crystal & symmetry & case & method & surface energy [J/m2] \\
\hline
Au₂InGa(100) & P2₁/m & Ga-terminated, with In beneath & r²SCAN & 0.72 \\
Zr₃RhS(010) & Cmcm & - & r²SCAN & 1.44 \\